Calculated properties

rhombohedral CsBrF6 (#148)
functional: DFT-LDA
unit cell volume (hexagonal axes): 357.4 Å³
number of formula units Z: 3

monoclinic LuScN2 (#12)
functional: SevenNet-0 (machine-learned potential)
unit cell volume (Z = 6): 300.5 Å³

monoclinic CaNb2O6 (#12)
functional: MACE-MPA-0 (machine-learned potential)
unit cell volume (18 atoms): 258.9 Å³
volume per atom: 14.38 Å³

orthorhombic K2ThO3 (#71)
functional: DFT (PBE)
unit cell volume (Z = 2): 221.4 Å³

fluorite-type PtAl2 (#225)
functional: DFT (PBEsol)
unit cell volume (Z = 4): 205.8 Å³
volume per atom: 17.15 Å³

rhombohedral PdZr3S6 (#148)
functional: r2SCAN meta-GGA
unit cell volume (hexagonal axes, Z = 3): 627.3 Å³

orthorhombic LiGd4CuO8 (#65)
functional: r2SCAN meta-GGA
unit cell volume (28 atoms): 354.8 Å³

tetragonal HfAgSi2 (#129)
functional: DFT (PBEsol)
unit cell volume (Z = 2): 129.9 Å³
volume per atom: 16.24 Å³

CsCl-type SrSe
functional: r2SCAN meta-GGA
unit cell volume: 55.19 Å³
number of formula units Z: 1

tetragonal ZrTaSn (#129)
functional: r2SCAN meta-GGA
unit cell volume (6 atoms): 126.8 Å³

monoclinic Ba3Zn2SnPb3 (#8)
functional: DFT (PBEsol)
unit cell volume: 569.2 Å³
number of formula units Z: 2
volume per atom: 31.62 Å³

tetragonal YAu2P2 (#139)
functional: DFT (PBEsol)
unit cell volume (10 atoms): 182.3 Å³

orthorhombic BaCaRu2O6 (#44)
functional: SevenNet-0 (machine-learned potential)
unit cell volume: 254.5 Å³
number of atoms in the cell: 20

Sc3FeSn (Pm-3m)
functional: r2SCAN meta-GGA
unit cell volume (5 atoms): 109.0 Å³
volume per atom: 21.80 Å³

cubic LiRuIn2 (#225)
functional: PBEsol+SOC
unit cell volume: 265.7 Å³
number of atoms in the cell: 16

BaZn2Ni (R3m)
functional: HSE06 hybrid DFT
unit cell volume (hexagonal axes): 278.0 Å³
number of atoms in the cell: 12
volume per atom: 23.17 Å³